Formula & Symmetry & Theory & Result \\
\hline
Ba4P2IBr & P2/m, monoclinic & LAK & unit cell volume 321.0 Å³; number of formula units Z 1 \\
Sn3Ge3Se5Te & P4mm, tetragonal & PET-OMat-S (machine-learned potential) & cell volume V 319.3 Å³; number of atoms in the cell 12 \\
cubic BaSnO3 & Pm-3m, cubic & MACE-MPA-0 (machine-learned potential) & cell volume V (Z = 1) 73.25 Å³ \\
RaCaCrF7 & P21/c, monoclinic & r2SCAN+U & cell volume V 588.0 Å³; number of atoms in the cell 40 \\
MgAg2Al & Fm-3m, cubic & PET-OMat-S (machine-learned potential) & unit cell volume 276.5 Å³; number of atoms in the cell 16 \\
YVI5 & P2/c & r2SCAN+U+rVV10 & cell volume (Z = 8) 2122 Å³ \\
Fr9Mn2O2F9 & Imm2, orthorhombic & r2SCAN+U & cell volume 1054 Å³; number of atoms in the cell 44 \\
K2Sn2O3 & P42/nnm, tetragonal & r2SCAN+rVV10 & unit cell volume (28 atoms) 579.0 Å³; volume per atom 20.68 Å³ \\
SnPtS2Se2 & Pm, monoclinic & rev-vdW-DF2 & unit cell volume 133.8 Å³; number of formula units Z 1 \\
LaYTl2S4 & P2/m, monoclinic & r2SCAN+SOC & unit cell volume 222.0 Å³; number of formula units Z 1 \\
Bi2MnCrO6 & P1 & r2SCAN+U & cell volume (Z = 1) 123.2 Å³ \\
HfPd3 & Pm-3m & DFT-PBEsol & cell volume V 61.93 Å³; number of atoms in the cell 4; volume per atom 15.48 Å³ \\
LaAgZn2 & F-43m & DFT (r2SCAN) & cell volume 337.1 Å³; number of atoms in the cell 16; volume per atom 21.07 Å³ \\
ordered Cd0.5Zn0.5Se & P3m1, trigonal & Stillinger-Weber (force field) & volume of the conventional unit cell (4 atoms) 100.4 Å³ \\
Ti2VSi2Ge & Cmmm & r2SCAN+D3(BJ) & volume of the unit cell 167.9 Å³; number of formula units Z 2 \\
chalcopyrite CuGaS2 & - & DFT-PBE & cell volume (Z = 4) 307.2 Å³ \\
zinc-blende ScN & - & DFT-PBEsol & conventional cell volume (Z = 4) 113.5 Å³ \\
ZrO2 & C2/m, monoclinic & rigid-ion Morse (force field) & conventional cell volume 361.5 Å³; number of formula units Z 8 \\
BiV2SbO8 & C2 & DFT (r2SCAN) & cell volume 310.3 Å³; number of atoms in the cell 24; volume per atom 12.93 Å³ \\
KInTe2 & I4/mcm, tetragonal & hybrid DFT (HSE06) & cell volume V (16 atoms) 566.7 Å³; volume per atom 35.42 Å³ \\
CsIO4 & I41/a, tetragonal & DFT (r2SCAN) & unit cell volume 520.6 Å³; number of formula units Z 4 \\
InPO4 & I-4, tetragonal & DFT (r2SCAN) & volume of the unit cell 207.7 Å³; number of formula units Z 2; volume per atom 17.31 Å³ \\
MgIn2Cl4 & C2/m, monoclinic & DFT (LDA) & conventional cell volume 329.4 Å³; number of atoms in the cell 14; volume per atom 23.53 Å³ \\
demicheleite-(Cl) (BiSCl) & - & PBE+D3(BJ) & unit cell volume 303.2 Å³; number of formula units Z 4; volume per atom 25.27 Å³ \\
IrV3O8 & Pmmm, orthorhombic & r2SCAN+U & volume of the unit cell 121.0 Å³; number of formula units Z 1 \\
Hf4Cr & I4/m, tetragonal & DFT (r2SCAN) & unit cell volume 200.3 Å³; number of formula units Z 2 \\
TiNbCo2Si2 & Cm, monoclinic & DFT-PBEsol & cell volume (Z = 2) 173.5 Å³ \\
La4ZnAl2 & R-3m & DFT-PBEsol & unit cell volume (hexagonal axes, 21 atoms) 603.0 Å³ \\
Nb2B & R3m & DFT-PBEsol & volume of the unit cell (hexagonal axes, 18 atoms) 250.6 Å³ \\
TiNb2Al & P4/mmm, tetragonal & PET-OMAD-S (machine-learned potential) & unit-cell volume (4 atoms) 67.14 Å³ \\
SeO2 & P212121, orthorhombic & HSE06+D3 & cell volume 181.6 Å³; number of formula units Z 4 \\
GaN & P63/mmc, hexagonal & vdW-DF2 & unit cell volume 71.29 Å³; number of formula units Z 2 \\